- TiPd2In2 (space group Pmmn): r2SCAN formation energy per atom -0.51 eV/atom